With r2SCAN+rVV10, we obtain for BiTiSbO6 [P312] a magnetic moment of 0.00 μB per formula unit. Calculations on AlGe3N5 [P63mc, No. 186] with r2SCAN yield a magnetic moment of 0.00 μB per formula unit. With r2SCAN, we obtain for O9Sc4Sr3 [R3, No. 146] a total spin moment per formula unit of 0.00 μB. Calculations on AgMgPd2 [P4/mmm, No. 123] with r2SCAN yield a total magnetic moment of 0.00 μB/formula unit. With r2SCAN, we obtain for LiLuN4Si2 [Pc, No. 7] a total magnetic moment of 0.00 μB/formula unit. Calculations on InN4Sc3 [Amm2, No. 38] with r2SCAN yield a total magnetic moment of 0.00 μB/formula unit. Calculations on zinc-blende HgSe [F-43m] with PBEsol yield a net magnetic moment of 0.00 μB per formula unit. Calculations on Bi2K2SY2 [I4/mmm, No. 139] with r2SCAN+rVV10 yield a net magnetic moment of 0.00 μB per formula unit. Calculations on Ag4CoCu4 [I4/mmm, No. 139] with r2SCAN (remark: not the ground state) yield a total spin moment of 1.95 μB per formula unit. With r2SCAN, we obtain for Sc2Si4V3 [P21/c, No. 14] a magnetic moment of 0.00 μB/formula unit. Calculations on AsNb3Te3 [P63/m, No. 176] with r2SCAN+rVV10 yield a magnetic moment per formula unit of 0.00 μB. With MS0, we obtain for MnGeCl4 [C2/m] (remark: other calculations of this phase find no net moment) a magnetic moment per formula unit of 5.00 μB. Calculations on CeBC [C2/m] with r2SCAN+rVV10 yield a net moment of 0.00 μB/formula unit. With r2SCAN, we obtain for GeIr2RuSiTi2 [I212121, No. 24] a net magnetisation per formula unit of 0.00 μ_B. With HSEsol, we obtain for Ge16NiO48Sn7 [C2, No. 5] a magnetic moment per formula unit of 0.00 μB. Calculations on NdSb3Te6 [R-3m, No. 166] with HSE06+D3 (remark: 4f moments left out) yield a magnetic moment of 0.00 μB/formula unit.